We ran r2SCAN meta-GGA on a neutral La-on-Ag antisite (6-fold site) in LaAg3Sb2 (space group P-3m1) (36-atom cell) and found that its mean outward shift of the defect site's first shell of neighbours is 0.279 Å and its largest shift of a host atom is 0.324 Å.

When a V_Cd^0 center (next to 3 S and 1 Se) in Cd3Mg3S5Se (space group Pm) (periodic cell with 24 atoms) is calculated with r2SCAN meta-GGA, the mean outward shift of the defect site's first shell of neighbours is -0.026 Å and the largest shift of a host atom is 0.080 Å.